| Formula | Symmetry | Functional | Result |
|---|---|---|---|
| A15 Nb₃Si | #223 | DFT (r2SCAN) | conventional cell volume (Z = 2) 132.4 Å³ |
| α-Zr | P63/mmc | DFT (PBEsol) | conventional cell volume (2 atoms) 44.94 Å³; volume per atom 22.47 Å³ |
| tetragonal diruthenium trisilicide | - | hybrid DFT (HSE06) | conventional cell volume (20 atoms) 270.6 Å³; volume per atom 13.53 Å³ |
| Rb₂KHg₃Sb₂ | #166 | DFT (PBEsol) | conventional cell volume (hexagonal axes) 799.4 Å³; number of formula units Z 3 |
| TiTa₅Al₂C₄ | #156 | PET-MAD-S 1.6 (machine-learned potential) | conventional cell volume 157.4 Å³; number of formula units Z 1 |
| HfGeAs₂ | #36 | r2SCAN+rVV10 | conventional cell volume (Z = 4) 335.4 Å³ |
| Nb₃N₂ | #182 | r2SCAN+rVV10 | conventional cell volume 123.5 Å³; number of formula units Z 2 |
| Sc₄Bi₂O | #139 | DFT (PBEsol) | conventional cell volume 282.4 Å³; number of formula units Z 2 |
| Zr4InAl | P-6m2 | HSE12 | conventional cell volume (6 atoms) 128.4 Å³ |
| InPGe | #194 | DFT (PBEsol) | conventional cell volume (6 atoms) 126.0 Å³ |
| Cu3Mn3Te8 | R-3m | DFT (r2SCAN) | conventional cell volume (hexagonal axes, Z = 3) 1060 Å³; volume per atom 25.23 Å³ |
| Ni5SnO4(BO3)2 | Pnma | r2SCAN+U | conventional cell volume (72 atoms) 700.6 Å³; volume per atom 9.730 Å³ |